Simulation summary

Crystal	Space group	Method	Remark	Result
HfSnSe2Te2	Pm, no. 6	rVV10	-	volume of the conventional unit cell 183.2 Å³; number of formula units Z 1
MgYAg2	P4/mmm, no. 123	HSE12s	-	cell volume (Z = 1) 86.82 Å³; volume per atom 21.71 Å³
calcium hydride (CaH2)	P4_2/mnm, no. 136	DFT-PBEsol	-	conventional cell volume 91.29 Å³; number of formula units Z 2; volume per atom 15.21 Å³
NiRhIr	Imm2, no. 44	DFT-PBEsol	-	volume of the unit cell (6 atoms) 76.26 Å³; volume per atom 12.71 Å³
Zr2TeBr6	C2/m, no. 12	r2SCAN+rVV10	-	unit cell volume (Z = 4) 1159 Å³
AuAgSn2	P3m1	SevenNet-l3i5 (machine-learned potential)	-	unit cell volume 286.5 Å³; number of formula units Z 3
Zr3PtS2Se6	P2/m, no. 10	rev-vdW-DF2	-	cell volume 282.4 Å³; number of formula units Z 1
Sm2MoSiO8	I-4, no. 82	DFT-r2SCAN	-	cell volume 293.8 Å³; number of atoms in the cell 24; volume per atom 12.24 Å³
Cu6AgAuZn4	I4/mmm, no. 139	DFT-r2SCAN	-	cell volume 314.1 Å³; number of atoms in the cell 24; volume per atom 13.09 Å³
HfTiGe2Si2	C2, no. 5	PET-OMAD-S (machine-learned potential)	-	volume of the conventional unit cell 187.9 Å³; number of formula units Z 2
AgScS2	R3m	DFT-r2SCAN	-	unit cell volume (hexagonal axes, Z = 3) 250.4 Å³
CsAgCl2	P4/nmm	DFT-HSE06	-	unit cell volume (Z = 2) 260.5 Å³
half-Heusler titanium nickel tin	-	OFR2	-	cell volume (Z = 4) 203.3 Å³
Tl2CdZnF6	Fm-3m, no. 225	DFT-r2SCAN	-	cell volume 619.7 Å³; number of formula units Z 4
LiPdZnGe	F-43m, no. 216	DFT-r2SCAN	-	cell volume (Z = 4) 225.6 Å³
T′-La2PdO4	-	DFT-PBEsol	-	cell volume (14 atoms) 202.0 Å³
Co2Pt3Ni	P-3m1	DFT-PBEsol	-	unit cell volume (Z = 2) 156.3 Å³; volume per atom 13.02 Å³
HfRu4Pt	F-43m	DFT-HSE06	-	volume of the unit cell 365.0 Å³; number of atoms in the cell 24
Sr5AsP7	Cm, no. 8	DFT-PBEsol	-	volume of the conventional unit cell 659.2 Å³; number of atoms in the cell 26
L12 PtAu3	-	DFT (LDA)	-	unit cell volume 65.26 Å³; number of formula units Z 1
BaSrPt8B2	P6/mmm, no. 191	DFT-r2SCAN	-	unit-cell volume 204.0 Å³; number of formula units Z 1
tantalum tetraiodide (TaI4)	P4/mcc, no. 124	MACE-MPA-0 (machine-learned potential)	-	unit cell volume 454.6 Å³; number of atoms in the cell 10
Cd3HgS2Te2	R3m	DFT-PBEsol	-	conventional cell volume (hexagonal axes) 704.0 Å³; number of formula units Z 3
HfTi2Cr2N5	R-3m	DFT-r2SCAN	not the ground state; doubtful	unit cell volume (hexagonal axes, Z = 3) 291.0 Å³; volume per atom 9.701 Å³